{"compound": "72.6HfO2·27.4Ta2O5 glass", "method": "r²SCAN with HSE06's shift", "remark": "a learned potential made the glass", "calculated Tauc gap [eV]": 5.010, "refractive index at 633 nm": 2.069}
{"compound": "Si0.57Sr0.35Al0.08O0.873N0.491 glass", "method": "r²SCAN with HSE06's shift", "remark": "a learned potential made the glass", "calculated Tauc gap [eV]": 4.836, "refractive index at 633 nm": 1.763}
{"compound": "Hf0.64Al0.36O1.511N0.206 glass", "method": "r²SCAN with HSE06's shift", "remark": "a learned potential made the glass", "calculated Tauc gap [eV]": 4.585, "refractive index at 633 nm": 2.042}
{"compound": "(ZrO2)0.53(TiO2)0.47 glass", "method": "r²SCAN with HSE06's shift", "remark": "a learned potential made the glass", "calculated Tauc gap [eV]": 4.24, "refractive index at 633 nm": 2.283}
{"compound": "29.9Al2O3·31.2HfO2·22.1SiO2·16.9ZrO2 glass", "method": "r²SCAN with HSE06's shift", "remark": "a learned potential made the glass", "calculated Tauc gap [eV]": 5.733, "refractive index at 633 nm": 1.831}
{"compound": "amorphous Si73K27 oxide", "method": "r²SCAN with HSE06's shift", "remark": "a learned potential made the glass", "calculated Tauc gap [eV]": 6.39, "refractive index at 633 nm": 1.479}
{"compound": "85.7SiO2·14.3Y2O3 glass", "method": "r²SCAN with HSE06's shift", "remark": "a learned potential made the glass", "calculated Tauc gap [eV]": 6.586, "refractive index at 633 nm": 1.611}
{"compound": "25.9La2O3·40.8TiO2·23.1HfO2·10.2Nb2O5 glass", "method": "r²SCAN with HSE06's shift", "remark": "a learned potential made the glass", "calculated Tauc gap [eV]": 4.47, "refractive index at 633 nm": 2.168}
{"compound": "amorphous Hf86Ta14 oxide", "method": "r²SCAN with HSE06's shift", "remark": "a learned potential made the glass", "calculated Tauc gap [eV]": 5.028, "refractive index at 633 nm": 2.103}